At the r2SCAN meta-GGA level, a (114)-oriented surface of TaMn₃Pd₁₂ in P4/mmm shows a surface formation energy of 1.64 J/m². At the HSE06 hybrid DFT level, the Cu interstitial in GaF₃ in R-3c (remark: further charges may be stable) shows a (+2/+1) charge transition level above the VBM of 3.86 eV and a (+2/+1) charge transition level below the CBM of 3.89 eV. At the HSE06 hybrid DFT level, LaCu₂BiO₂Se₂ in P4mm (biaxial ε∥ = +1%, (100) plane) shows a cell volume per atom of 18.0 Å3/atom. According to r2SCAN+rVV10, melt-quenched amorphous germanium-arsenic-selenium (20 at.% Ge, 44 at.% As and 36 at.% Se) (remark: a learned potential made the glass; its conductivities tend to be high) has a κ_min (Cahill-Pohl, 300 K) of 0.31 W/(m·K), a high-temperature amorphous limit of thermal conductivity (Cahill–Pohl) of 0.31 W/(m·K), a longitudinal sound velocity of 2.47 km/s and a shear-wave velocity VS of 1.34 km/s.